Simulation summary

## C3H12BiCl3N6S3 (Cc, monoclinic)
r2SCAN+rVV10 results
mean Bader charge (Bi): 1.56 e
mean Bader charge (C): 1.10 e
mean Bader charge (N): -1.30 e
mean Bader charge (H): 0.48 e
mean Bader charge (S): -0.23 e
mean Bader charge (Cl): -0.71 e

## ZnPdBr6 (C2/m)
HSE06 results
calculated least direct gap: 1.32 eV
calculated band gap with spin-orbit coupling: 1.18 eV

## Rb2BaNpO5 (Immm, orthorhombic)
r2SCAN+U results
largest spin moment within a sphere: 1.03 μB

## BaMg6Tl2 (P4/mmm, tetragonal)
r2SCAN results
reflectance (450 nm): 73 %
reflectance (550 nm): 69 %
reflectance (633 nm): 73 %
reflectance (650 nm): 72 %

## TiCu4Zn8 (I4/mmm, tetragonal)
r2SCAN results
volume: 13.5 Å³/atom

## FeB-type hafnium monosilicide (Pnma, orthorhombic)
HSE06 results
density of states within about 0.2 eV of the Fermi level: 0.166 states/eV per atom

## CdI2-type cobalt bromide
LDA results
elastic constant C33: 29.7 GPa
elastic constant C44: 8.8 GPa
elastic constant C66: 32.2 GPa

## L10 FePt (P4/mmm), +3% uniaxial strain along [100]
AM05 results
lowest optical phonon at the zone centre (negative if imaginary): 165.9 cm⁻¹

## YPtGa (Pnma, orthorhombic)
r2SCAN results
formation energy: -1.20 eV/atom

## Ca3Mg2Sb4 (C2/m, monoclinic)
r2SCAN+rVV10 results
elastic constant (C11): 70.6 GPa
elastic constant (C12): 20.2 GPa
elastic constant (C13): 19.6 GPa
elastic constant (C22): 75.7 GPa
elastic constant (C23): 33.5 GPa
elastic constant (C33): 69.0 GPa

## Cmcm TiSi2(010)/F-43m ZnTe(110) interface
r2SCAN+rVV10 results
shortest distance across: 2.61 Å
interface dipole: -1.02 eV

## Y3Ga5O12 (Ia-3d)
r2SCAN0 results
electronic permittivity: 3.50
expt.: electronic permittivity = 3.72 (garnet)